ZnTe (zinc telluride) in P-1 by PET-OMAD-S+D3(BJ) (machine-learned potential) → unit cell volume 257.4 Å³, number of atoms in the cell 8
L12 Pd3Au by PBEsol → cell volume V 60.56 Å³, number of atoms in the cell 4
rock-salt lanthanum monotelluride by AM05 → cell volume (8 atoms) 263.2 Å³, volume per atom 32.89 Å³
Ba2 Cu3 S6 V1 in C2/c by HSE06 → cell volume V 1068 Å³, number of formula units Z 4
YSc5Al4 in P4/mmm by r2SCAN → unit cell volume (Z = 1) 211.7 Å³, volume per atom 21.17 Å³
S2 Te2 Ti1 W1 in P-6m2 by PBE+D3(BJ) → unit cell volume (6 atoms) 123.5 Å³, volume per atom 20.59 Å³
Al2 Mg3 Pd1 Zn3 in P-62m by r2SCAN → cell volume 150.7 Å³, number of formula units Z 1, volume per atom 16.74 Å³
SnF4 (stannic fluoride) in I4/mmm by r2SCAN+rVV10 → unit-cell volume 126.6 Å³, number of formula units Z 2